Simulation summary

compound  symmetry  case  functional  change in total magnetization of the cell upon insertion of one O atom [Bohr magnetons]
Sc2Zr3N4  P-3m1, no. 164  O at an interstitial site  r2SCAN  -3.7